First-principles data

Within DFT (r2SCAN), Ta2PdSi2 in #127 is found to have a unit-cell volume of 150.0 Å³ and a number of atoms in the cell of 10.
Within DFT (PBEsol), Ta2Nb2TiN5 in #12 is found to have a unit cell volume of 205.8 Å³ and a number of formula units Z of 2.
Mo3N in P-6m2 was studied in HISS, where its unit cell volume (4 atoms) equals 51.09 Å³.
InCuO in #111 was studied in MACE-MPA-0 (machine-learned potential), where its unit cell volume (Z = 4) equals 214.6 Å³.
CaTi2Te5 in #8 was studied in DFT (r2SCAN), where its cell volume (160 atoms) equals 4730 Å³ and its volume per atom equals 29.56 Å³.
Within DFT (r2SCAN), Rb2NaIrCl6 in #87 is found to have a volume of the unit cell (Z = 2) of 522.0 Å³.
SrScAu in #129 was studied in DFT (r2SCAN), where its conventional cell volume (6 atoms) equals 171.5 Å³.
double perovskite LiBa2ReO6 was studied in MACE-MPA-0 (machine-learned potential), where its volume of the conventional unit cell (40 atoms) equals 559.0 Å³.
MgCdGe2P4 in #82 was studied in BEEF-vdW, where its volume of the conventional unit cell (16 atoms) equals 368.1 Å³.
Within optB86b-vdW, Zr4Si2CN in #164 is found to have a unit cell volume (Z = 1) of 125.8 Å³.
Within DFT (PBEsol), CoSnO3 in R-3 is found to have a volume of the unit cell (hexagonal axes, Z = 6) of 336.0 Å³.
Ni2SbTe2 in P63/mmc was studied in rVV10, where its cell volume (Z = 2) equals 221.3 Å³.
Li4SrP2 in #166 was studied in SCAN+rVV10 (remark: doubtful: the cell isn't fully relaxed), where its volume of the conventional unit cell (hexagonal axes) equals 369.0 Å³ and its number of formula units Z equals 3.
Within DFT (r2SCAN), Th2GaP in #63 is found to have a unit cell volume of 413.6 Å³ and a number of formula units Z of 4.
Within DFT (PBEsol), Sr3MgSe4 in #221 is found to have a unit cell volume (8 atoms) of 223.3 Å³ and a volume per atom of 27.91 Å³.
Within DFT (r2SCAN), VRu2Rh8Ir in P4/mmm is found to have a volume of the conventional unit cell (Z = 1) of 163.7 Å³ and a volume per atom of 13.64 Å³.
MgCdS2 in #164 was studied in DFT (PBEsol), where its conventional cell volume (12 atoms) equals 225.2 Å³ and its volume per atom equals 18.77 Å³.
Within DFT (r2SCAN), PtTeO4 in #82 is found to have a unit cell volume (Z = 2) of 179.1 Å³.
Within r²SCAN+rVV10, C3N4 in #1 is found to have a cell volume V of 144.9 Å³ and a number of formula units Z of 2.
Within DFT (r2SCAN), CsCu3CdF12 in #198 is found to have a conventional cell volume (Z = 4) of 1125 Å³.
Within DFT (r2SCAN), CsMgH3 in #221 is found to have a unit cell volume (Z = 1) of 76.35 Å³ and a volume per atom of 15.27 Å³.
Within DFT (r2SCAN), CaZnO2 in #62 is found to have a unit cell volume of 190.2 Å³, a number of formula units Z of 4 and a volume per atom of 11.89 Å³.
GeSeS in #7 was studied in r²SCAN+D4, where its cell volume equals 317.9 Å³ and its number of formula units Z equals 4.
MgBeMnO4 in #62 was studied in r²SCAN+U, where its volume of the unit cell equals 256.2 Å³, its number of atoms in the cell equals 28 and its volume per atom equals 9.150 Å³.
Pd3Sb2Te2 in R-3m was studied in rev-vdW-DF2, where its unit cell volume (hexagonal axes, Z = 3) equals 492.0 Å³ and its volume per atom equals 23.43 Å³.
Within PET-MAD-S 1.6 (machine-learned potential), Zn6InGa8 in #148 is found to have a volume of the conventional unit cell (hexagonal axes) of 791.0 Å³ and a number of formula units Z of 3.
Fe2Co6PdPtNi6 in #107 was studied in MACE-MPA-0 (machine-learned potential), where its volume of the conventional unit cell equals 376.4 Å³, its number of formula units Z equals 2 and its volume per atom equals 11.76 Å³.
Within DFT (r2SCAN), Ru5CuAl6 in Immm is found to have a unit cell volume (Z = 2) of 316.6 Å³.
La3Bi2Te3 in #139 was studied in r²SCAN+rVV10, where its conventional cell volume (16 atoms) equals 545.0 Å³.
Cu2Zn3O5 in #160 was studied in HSEsol, where its unit cell volume (hexagonal axes, 30 atoms) equals 339.9 Å³.
SrCuSi2 in Cmcm was studied in DFT (r2SCAN), where its volume of the conventional unit cell equals 306.4 Å³ and its number of atoms in the cell equals 16.
LaYNi2Ge4 in #38 was studied in DFT (PBEsol), where its unit-cell volume equals 288.3 Å³ and its number of formula units Z equals 2.